{"formula": "monoclinic K2MgNi3O8", "sg": "C2/m", "xc": "HSE", "calculated least direct gap [eV]": 2.86}
{"formula": "orthorhombic TmMg5Tl3", "sg": "Amm2", "xc": "GGA-PBEsol", "PBEsol gap of the bands other than f, at the valence in the Hubbard-I limit [eV]": 0.0}
{"formula": "IrO2", "sg": "P42/mnm", "xc": "LDA", "density of states within about 0.2 eV of the Fermi level [states/eV per atom]": 0.474}
{"formula": "cubic LuRu2In", "sg": "Fm-3m", "xc": "r²SCAN", "volume [Å³/atom]": 17}